Calculated properties

crystal, symmetry, functional, computed least direct gap [eV]
UMnLiSe4, "Imma, orthorhombic", DFT-HSE06, 0.47